Ti3SiC2 MAX phase by PBE -> unit cell volume (Z = 2) 145.0 Å³
Pt4Ag6LiAu in I4/mmm, No. 139 by r²SCAN -> unit cell volume 388.2 Å³, number of atoms in the cell 24, volume per atom 16.18 Å³
α-FeSO4 by r²SCAN -> unit cell volume 276.7 Å³, number of atoms in the cell 24
In2Ga4N4SbAs in C2, No. 5 by HSE06 -> unit cell volume 457.1 Å³, number of formula units Z 2
Pt5AlGa in P4/mmm, No. 123 by optB88-vdW -> unit cell volume 113.3 Å³, number of formula units Z 1
BaRh2In5 in Immm, No. 71 by r²SCAN -> unit cell volume (Z = 2) 386.7 Å³, volume per atom 24.17 Å³
LaSi3As5 in P21, No. 4 by r2SCAN+rVV10 -> unit cell volume 1660 Å³, number of formula units Z 8
CeGaTe2 in P21/m, No. 11 by r2SCAN+rVV10 -> unit cell volume 229.4 Å³, number of formula units Z 2
Nb2VRu3 in P4/mmm by r²SCAN -> unit cell volume (Z = 1) 89.76 Å³
Cs3KAu4 in Pm-3m by PBE -> unit cell volume 389.5 Å³, number of formula units Z 1
Zn3SiS in P3m1, No. 156 by r²SCAN -> unit cell volume 94.10 Å³, number of atoms in the cell 5
CuPt2CoAl4 in Cmmm, No. 65 by r²SCAN -> unit cell volume 212.7 Å³, number of atoms in the cell 16
AsSe2 in P21, No. 4 by r2SCAN+rVV10 -> unit cell volume (24 atoms) 615.1 Å³
Ga2O3 in C2/m, No. 12 by r2SCAN+rVV10 -> unit cell volume 1260 Å³, number of formula units Z 24, volume per atom 10.50 Å³
Si-XII by PBE -> unit cell volume (hexagonal axes, 24 atoms) 438.8 Å³
Cu2NiSiS4 in I-42m, No. 121 by PBEsol (remark: not the ground state) -> unit cell volume (Z = 2) 266.3 Å³